DFT (r2SCAN) gives orthorhombic Y-Fe-Al compound YFeAl4 [Pmma] (remark: The state that began with all its spins parallel has moments of quite other sizes, and lies 33 meV per spin above this order in r2SCAN, which is far less than in the model. So its spins don't follow the model, and none of these values can be relied on) a TN of 378 K, a T_MFA of 470 K, a magnon bandwidth W of 348 meV, a spin-wave velocity along the fastest direction of 130 km s⁻¹ and a minimum spin-wave velocity of 91 km s⁻¹.
DFT (r2SCAN) gives hexagonal Zr-Co-Ni-Al compound Zr3Co2NiAl3 [P-62m] a TN of 302 K, a T_MFA of 430 K, a magnon bandwidth W of 519 meV and a spin-wave velocity along the fastest direction of 140 km s⁻¹.
DFT (r2SCAN) predicts that hexagonal Ba3InIr2O9 (barium indium iridium oxide) [P63/mmc] has a TN of 20 K, a T_MFA of 38 K and a magnon bandwidth W of 86 meV.